Task: estimate the r2SCAN result for Ir₅Al (Cmmm).
Answer: mean Bader basin volume V_Bader of Ir 16.1 Å³ and mean Bader basin volume V_Bader of Al 4.4 Å³

Task: estimate the r2SCAN result for BeB₂N₂ (Pnnm).
Answer: modulus of rigidity (G) 169 GPa and modulus of elasticity 425 GPa

Q: What does r2SCAN, from the Fermi surface give for Y₅Ir₂Bi (I4/mcm)?
A: The average unscreened plasma frequency is 2.21 eV.

Q: What does r2SCAN with the gap of HSE06, with independent particles give for Sc₂MgIr₂Sb₂ (P4̄m2)?
A: The extinction coefficient κ of the film at a wavelength of 365 nm is 2.15 and the film RI at 365 nm is 3.74.

Task: estimate the r2SCAN+U result for Sr3MgCoO6 (C2/c).
Answer: mean Bader basin volume V_Bader of Sr 15.7 Å³, mean Bader basin volume V_Bader of Mg 5.0 Å³, mean Bader basin volume V_Bader of Co 6.8 Å³ and mean Bader basin volume V_Bader of O 13.7 Å³

Task: estimate the r2SCAN result for PbBiO2At (I4mm).
Answer: n-type DOS effective mass 0.56 m₀, NC (300 K) 1e+19 cm^-3, energy difference between the first and second conduction bands 1.94 eV, mh* 0.62 m₀, density of states effective mass of holes 3.7 m₀ and 300 K effective density of valence-band states NV 1.8e+20 cm^-3

Q: What does r2SCAN+rVV10 give for La₅YAs₆ (C2/m)?
A: The elastic stiffness constant C46 is 18.2 GPa.

Q: What does r2SCAN+rVV10 give for InTi₅Te₈ (C2/m)?
A: The net spin magnetisation including spin-orbit coupling is 4.24 μB per formula unit.